[r²SCAN] W2Co3Rh3 (Pm): net moment = 0.0 μB per atom
[r²SCAN+rVV10] Ba2CdNpS5 (Cmc21): net moment = 0.3 μB per atom
[r²SCAN] Ti6MnIn2 (P-62m): net moment = 0.0 μB per atom
[LDA] Cu2MnGeS2Te2 (Fmm2): net moment = 0.6 μB per atom
[r²SCAN+U] Cr3WO6 (R-3): net moment = 0.0 μB per atom
[r²SCAN+rVV10] TbInZrS5 (Cmc21) (remark: 4f moments left out): net moment = 0.0 μB per atom
[r²SCAN] Hf2B3 (Cmcm): net moment = 0.0 μB per atom
[HSE06] Ba4FeNbO8 (P21/c) (remark: the magnetic order is undecided): net moment = 0.0 μB per atom
[r²SCAN+rVV10] LiZnIn3Bi4 (P3m1): net moment = 0.0 μB per atom
[PBEsol] Mo2Ag3Co3 (Amm2), +3% uniaxial strain along [010], other dimensions held: net moment = 0.0 μB per atom
[r²SCAN] Sc12Co5Ga (Immm): net moment = 0.0 μB per atom
[PBEsol] La2MnIr3As4 (P-4m2): net moment = 0.3 μB per atom
[r²SCAN+U] PtAu2CrO6 (P2/m): net moment = 0.0 μB per atom
[r²SCAN+U] Rb2NaFeF6 (Fm-3m): net moment = 0.0 μB per atom
[r²SCAN] Ho2ReH6 (Fm-3m) (remark: 4f moments left out): net moment = 0.0 μB per atom
[r²SCAN] LuCuO2 (P42/mmc): net moment = 0.0 μB per atom
[r²SCAN] L12 ZrAl3 (Pm-3m): net moment = 0.0 μB per atom
[OFR2] gamma′-trinickel aluminide, -1% equibiaxial strain in (001): net moment = 0.2 μB per atom [experiment: unstrained Ni3Al (Pm-3m): saturation moment per atom 0.0563 μB (magnetization measurement)]
[PBEsol+SOC] MnGaAl2 (I4/mmm): net moment = 0.5 μB per atom
[PBEsol] Cr2Ti3Hf2N7 (R3m): net moment = 0.3 μB per atom
[r²SCAN] Ag2PuO4 (P2/m): net moment = 0.3 μB per atom
[HSE06] WPtRhCo (Pma2), 2 + 2 superlattice: net moment = 0.4 μB per atom
[r²SCAN] SnAs3 (Pnnm): net moment = 0.0 μB per atom
[r²SCAN] La16OTe31 (Cm): net moment = 0.0 μB per atom
[r²SCAN+rVV10] Ni2Cr2Se5 (P63/mmc): net moment = 0.0 μB per atom
[LDA] CuAl2-type diiron boride: net moment = 1.1 μB per atom [experiment: saturation moment per atom 1.27 μB (0 K, absolute saturation)]
[r²SCAN] NiOsF6 (R-3) (remark: the magnetic order is undecided): net moment = 0.0 μB per atom
[r²SCAN] Ca3Ni2GeSi3O15 (C2/c): net moment = 0.0 μB per atom
[r²SCAN] monoclinic tricobalt tetraselenide: net moment = 0.0 μB per atom
[r²SCAN] MnPd6Ag (P4/mmm): net moment = 0.0 μB per atom
[HLE16] BaMgMnO4 (I4mm): net moment = 0.0 μB per atom
[revPBE] ZrAu2 (I4/mmm): net moment = 0.1 μB per atom